Computed values

Crystal & Symmetry & System & Method & Remark & Specific surface energy [J m-2] \\
\hline
CoGa$_2$Li & Fm$\bar{3}$m & (110) face & r²SCAN+rVV10 & - & 1.27 \\
MnO$_4$Si & I4$_1$md & (310) face & r2SCAN & may be polar & 1.44 \\